HfTa7Pt8Ga8 (F-43m), neutral Ga vacancy, Ga-rich by r²SCAN -> formation energy 2.28 eV
tetragonal ZnIn₂Se₄ (zinc indium selenide) (P4̄2m, no. 111), neutral missing Se atom, 28-atom host supercell, chemical potentials taken from the elemental phases by PBEsol -> formation energy 1.98 eV
orthorhombic barium strontium titanium oxide Ba₂SrTi₃O₉ (Cmm2, no. 35), neutral missing Ba atom, 30-atom host supercell, chemical potentials taken from the elemental phases by HSE06 (remark: doubtful: it includes the strain energy of another functional's geometry) -> formation energy 10.75 eV
tetragonal yttrium nickel copper phosphide Y₂Ni₄CuP₃ (P4̄m2, no. 115), neutral Y on the Cu site, 40-atom host supercell, chemical potentials taken from the elemental phases by PET-OMat-S (machine-learned potential) -> formation energy 1.17 eV
In6GaSb7 (P1), neutral Li interstitial, 28-atom cell, from the pure elements by PET-MAD-S 1.6 (machine-learned potential) -> formation energy -0.76 eV
BaB4O7 (Pnma), neutral B vacancy, site 8d at 0.16 0.0 0.72, B-rich by r²SCAN -> formation energy 9.42 eV
tetragonal mercury beryllium selenide HgBeSe₂ (I4̄2d, no. 122), neutral missing Hg atom, in the mercury-rich limit by r2SCAN+rVV10 -> formation energy 2.35 eV
Cs2PSe5 (P-1), neutral Cs vacancy (8-fold site), 32-atom cell, from the pure elements by r²SCAN -> formation energy 3.96 eV
trigonal titanium tantalum tungsten nitride Ti₂TaW₂N₅ (P3m1, no. 156), neutral W on the Ti site (site 2 of 2), 40-atom host supercell, chemical potentials taken from the elemental phases by PBEsol -> formation energy 1.66 eV
triclinic In₂GaPAs₂ (P1, no. 1), neutral Ga on the In site (site 2 of 3), 36-atom host supercell, chemical potentials taken from the elemental phases by PET-OMat-S (machine-learned potential) -> formation energy -0.13 eV
VRh7 (Fm-3m), neutral V vacancy, 32-atom cell, Rh-rich by PBEsol -> formation energy 1.09 eV
cubic NbIrNi₄ intermetallic (F4̄3m, no. 216), neutral Ir on the Nb site, 24-atom host supercell, chemical potentials taken from the elemental phases by PBEsol -> formation energy 2.61 eV
hexagonal tantalum vanadium silicide Ta₂V₃Si (P6₃/mmc, no. 194), neutral missing vanadium atom, in the vanadium-rich limit by r²SCAN -> formation energy 2.44 eV
hexagonal molybdenum sulfide Mo₁₅S₁₉ (P6₃/m, no. 176), neutral missing S atom, Wyckoff position 4e at (0, 0, 0.16), S-rich limit by r²SCAN -> formation energy 2.62 eV
Zn4S3Te (P-4m2), neutral Te-on-S antisite (site 2 of 2), 32-atom cell, from the pure elements by PBEsol -> formation energy 1.18 eV
RuPtAl4 (R-3m), neutral Ru-on-Al antisite (10-fold site), 24-atom cell, from the pure elements by mBEEF (remark: doubtful: it includes the strain energy of another functional's geometry) -> formation energy 1.77 eV
Hf5CN4 (I4/mmm), neutral Hf vacancy (next to 1 C and 5 N), 50-atom cell, from the pure elements by BEEF-vdW (remark: doubtful: it includes the strain energy of another functional's geometry) -> formation energy 2.52 eV
Sc2SiSe (Cmcm), neutral Si vacancy, Si-rich by r²SCAN -> formation energy 2.60 eV
tetragonal Rb₂K₂OBr₂ (I4/mmm, no. 139), neutral K on the Rb site, 35-atom host supercell, chemical potentials taken from the elemental phases by HSE06 (remark: doubtful: it includes the strain energy of another functional's geometry) -> formation energy 0.00 eV
zinc-blende ZnSe (F-43m), neutral Se vacancy, Se-rich by r²SCAN -> formation energy 3.95 eV
orthorhombic SnSiGe₂ (C222, no. 21), neutral missing Sn atom (site 2 of 2), 24-atom host supercell, chemical potentials taken from the elemental phases by LDA -> formation energy 2.60 eV
SrMgGe (Pnma), neutral Ge vacancy, Ge-rich by r²SCAN -> formation energy 3.11 eV
orthorhombic Y₂ZnAl₃ intermetallic (Fmmm, no. 69), neutral missing Zn atom, 36-atom host supercell, chemical potentials taken from the elemental phases by MACE-MPA-0 (machine-learned potential) -> formation energy 1.64 eV
WMoSSe3, neutral Se vacancy (site 2 of 3) in a sheet, 36-atom cell, from the pure elements by r2SCAN-L (remark: doubtful: it includes the strain energy of another functional's geometry) -> formation energy 2.44 eV
rhombohedral CsNa₂Bi intermetallic (R3̄m, no. 166), neutral interstitial H, 32-atom host supercell, chemical potentials taken from the elemental phases by PBEsol -> formation energy 0.72 eV
trigonal MgGeTeO₆ (P3̄1c, no. 163), neutral missing Ge atom, in the germanium-rich limit by r²SCAN -> formation energy 10.71 eV
Ba2Nb15O32 (R-3), neutral Nb vacancy, site 18f at 0.02 0.22 0.53, Nb-rich by r²SCAN -> formation energy 3.15 eV
tetragonal manganese nickel silicide Mn₂Ni₅Si (P4/mmm, no. 123), neutral missing Mn atom, in the manganese-rich limit by r²SCAN -> formation energy 1.83 eV
zirconium tin selenide ZrSnSe₄, neutral missing Se atom (site 1 of 3) in a sheet, 36-atom host supercell, chemical potentials taken from the elemental phases by r2SCAN+SOC (remark: doubtful: it includes the strain energy of another functional's geometry) -> formation energy 2.81 eV
skutterudite NdOs₄Sb₁₂, neutral missing Os atom, in the osmium-rich limit by r²SCAN -> formation energy 1.36 eV
trigonal Y₃Pd₂In₃ intermetallic (P31m, no. 157), neutral Y on the In site, 24-atom host supercell, chemical potentials taken from the elemental phases by AM05 (remark: doubtful: it includes the strain energy of another functional's geometry) -> formation energy 0.72 eV
tetragonal BaMgAg intermetallic (I4/mmm, no. 139), neutral interstitial Mg, 30-atom host supercell, chemical potentials taken from the elemental phases by PBEsol -> formation energy 1.14 eV